According to r2SCAN+rVV10, bilayer LaTe2S (remark: this method failed a lab check: work of separation) has a work of adhesion of 0.383 J/m^2.